First-principles data

Sc5Zr3N8 [R-3m] by r2SCAN meta-GGA => reflection dip wavelength λ_dip 550 nm, reflectivity at the dip wavelength 1 %
YbIn2 [P63/mmc] by r2SCAN meta-GGA => reflection dip wavelength λ_dip 420 nm, reflectivity at the dip wavelength 60 %
TiIr3Ga2 [P4/mmm] by r2SCAN meta-GGA => reflection dip wavelength λ_dip 470 nm, reflectivity at the dip wavelength 46 %
Ge2In3IrSc3 [P-62m, #189] by r2SCAN meta-GGA => reflection dip wavelength λ_dip 540 nm, reflectivity at the dip wavelength 46 %
IrSe4Y5 [I4/mmm, #139] by r2SCAN meta-GGA => reflection dip wavelength λ_dip 540 nm, reflectivity at the dip wavelength 21 %
BaP2Zn [I4/mmm, #139] by r2SCAN meta-GGA => reflection dip wavelength λ_dip 590 nm, reflectivity at the dip wavelength 19 %